Simulation summary

Q: What does r2SCAN+rVV10 give for TaRh2Te6 (C2/m)?
A: The volume of the unit cell is 453.2 Å³ and the number of atoms in the cell is 18.